With r2SCAN+U+rVV10, we obtain for Mn3SeI7 (space group P3m1) an E_above_hull of 158 meV atom⁻¹, a D(E_F) of 0.63 per eV per atom, a Sommerfeld constant without mass enhancement of 16.3 mJ/(mol K²), a crystallographic density D_x of 5.33 g/cc and a formation enthalpy with spin-orbit coupling of -0.538 eV atom⁻¹.
Calculations on La2Ru3Ge (space group R-3m) with r²SCAN yield an E_above_hull of 73 meV atom⁻¹, an atomization energy per atom of 5.49 eV atom⁻¹, a D(E_F) of 0.79 per eV per atom, a Sommerfeld constant without mass enhancement of 11.10 mJ/(mol K²) and a crystallographic density D_x of 9.59 g/cc.